DFT results

TiMo2TaSi4 (space group Pmm2, orthorhombic), biaxially strained by +2.4% in the (100) plane; sX-LDA; theoretical bandgap: 0.00 eV
SrCo3O6 (space group C2/m, monoclinic); r²SCAN+U; net spin moment: 0.00 μB per atom
Ba2SrCrN4 (space group Pmmn, orthorhombic); r2SCAN; electron effective mass along [100]: 0.48 m_0; m_e*[010]: 1.2 m_0; electron effective mass along [001]: 1.9 m_0
La4Hf3ZrGe4 (space group C2/m, monoclinic); MACE-MPA-0 (machine-learned potential); formation energy: -0.62 eV per atom
Cs2CuP (space group Cmcm, orthorhombic); r²SCAN+rVV10; hole effective mass along [100]: 0.95 m_0; effective mass of holes in the c direction: 1.1 m_0; hole effective mass along the b axis: 7.2 m_0
PdAgAuSn2 (space group P4/nmm, tetragonal); r2SCAN; average imaginary part of the interband relative permittivity (800–2500 nm): 59
K3AlF6 (space group R-3, rhombohedral); SOGGA; conduction-band effective mass: 0.55 m_0
Nb2AlC (0001) deposited on hexagonal MoTe2 (0001); r²SCAN+rVV10 (remark: this method failed a lab check: work of separation); ideal work of separation (W_sep): 1.89 J m⁻²
Fe4CoRhSi2 (space group P-4m2, tetragonal); r2SCAN; average volume per atom: 11.4 Å³ per atom
Na3Sr2WO6 (space group C2/m); r²SCAN+U shifted to the HSE06 gap; refractive index extrapolated to infinite wavelength: 1.92; electronic dielectric constant: 3.70; 589 nm refractive index: 1.94; optical birefringence (λ → ∞): 0.068; optical birefringence at 589 nm: 0.031; direct optical absorption onset E_onset at 1 μm⁻¹: 2.04 eV
HgMnTeO6 (space group P312); r²SCAN+U; energy above the convex hull: 0.0 meV per atom; ρ: 7.17 g/cm3; formation energy with SOC: -1.254 eV per atom
Ba2AuP (space group Fm-3m, cubic), temperature: 600, bands: hse06, carriers: holes, doping: 19; r²SCAN's bands fitted to HSE06's (with spin-orbit coupling); E_g used (HSE06+SOC): 0.97 eV
InSn4Bi (space group C2/m, monoclinic); r2SCAN; spectral width of the indefinite-permittivity range: 0.00 eV; average imaginary part of the interband relative permittivity (800–2500 nm): 48
monoclinic HfO2 (space group P21/c), Nb on Hf's site next to interstitial N; r2SCAN (remark: Nb_Hf–N_i can rearrange into a lower defect); metastable (+1/+2) charge transition level above the VBM: 1.48 eV; metastable (0/+1) charge transition level above the VBM: 1.37 eV; metastable (−1/0) charge transition level above the VBM: 3.21 eV
Mg2Sc2Zr (space group I4/mmm, tetragonal); WC; theoretical bandgap: 0.00 eV
amorphous Hf0.6La0.4O1.54N0.17 on 4H-SiC; r²SCAN with hybrid band edges (remark: a learned potential made the glass); valence-band offset (4H-SiC minus Hf0.6La0.4O1.54N0.17): 1.259 eV
NiRuPt2 (space group Pmmm, orthorhombic); r2SCAN; DOS at the Fermi level (SOC included): 1.12 per eV per atom; E_coh with spin-orbit coupling: 5.25 eV per atom
Ta3Ti2CN4 (space group P3m1, trigonal); LDA (remark: doubtful); formation energy: -1.39 eV per atom
ZnMnAs2O7 (space group P21/c, monoclinic); r²SCAN+U; hole effective mass along the b axis: 2.8 m_0; hole effective mass along [100]: 8.8 m_0
SnAs (space group R3m); r²SCAN+rVV10; net spin moment: 0.00 μB per atom
FeSi-type OsSi; r²SCAN shifted to the HSE06 gap; refractive index extrapolated to infinite wavelength: 4.31; electronic dielectric constant: 18.6; 589 nm refractive index: 4.48; direct optical absorption onset E_onset at 1 μm⁻¹: 1.19 eV; theoretical onset–gap separation (E_onset − E_gap): 0.05 eV; direct optical absorption onset E_onset at 10 μm⁻¹: 1.61 eV
Hg2TiV2S6 (space group C2/m, monoclinic); r²SCAN+rVV10; formation energy: -0.95 eV per atom
FeCu8 (space group I4/mmm, tetragonal), (100) face, 7.6 Å thick; PBEsol (remark: not the ground state); net spin moment: 0.31 μB per atom
AuInTeSe (space group P1, triclinic); r²SCAN+D4; conduction-band effective mass: 0.40 m_0